SnSrAg₂Te₄ in I222 / r²SCAN / unit cell volume (Z = 2) 531.5 Å³ / volume per atom 33.22 Å³
Pt₃Mg₂Si in R3̄m / GGA-PBEsol / unit cell volume (hexagonal axes) 287.0 Å³ / number of formula units Z 3
CaZnP in C2/m / N12 / unit cell volume 240.7 Å³ / number of formula units Z 4
Ba2Au3 in R-3m / MACE-MPA-0 (machine-learned potential) / unit cell volume (hexagonal axes, 15 atoms) 502.4 Å³
AlPt₂Mg₃ in Fd3̄m / r²SCAN / unit cell volume 1647 Å³ / number of atoms in the cell 96
AuTe₂S in Cm / vdW-DF3-opt2 / unit cell volume (8 atoms) 204.8 Å³
Ge₄SiC₃ in P3m1 / GFN1-xTB (tight binding) / unit cell volume (Z = 1) 129.6 Å³ / volume per atom 16.20 Å³
rock-salt MgSe in Fm3̄m / GGA-PBEsol / unit cell volume 161.7 Å³ / number of formula units Z 4
TiIr2Al in Fm-3m / LAK / unit cell volume 233.1 Å³ / number of formula units Z 4
ZrTiSb in I4mm / MACE-MPA-0 (machine-learned potential) / unit cell volume (6 atoms) 120.6 Å³
Zr2Ni3Cu3 in R32 / AM05 / unit cell volume (hexagonal axes) 320.0 Å³ / number of formula units Z 3 / volume per atom 13.33 Å³
LiRbTe in P6̄m2 / GGA-PBEsol / unit cell volume (3 atoms) 100.1 Å³